Computed values

Within DFT-r2SCAN, CaO7Sn3 (P-1) is found to have a bulk modulus of 160 GPa.
Within PET-OMat-S (machine-learned potential), hexagonal CsMgCl3 (P63/mmc) is found to have a lowest optical phonon at the zone centre (negative if imaginary) of 25.77 cm⁻¹.